Computed values

When HfTiSi$_2$Te$_2$ in P4mm, tetragonal is calculated with r2SCAN+D4, the net magnetic moment is 0.00 μB/formula unit.
When ZnAl$_2$ in P$\bar{3}$m1, trigonal is calculated with r2SCAN meta-GGA, the net magnetic moment is 0.00 μB/formula unit.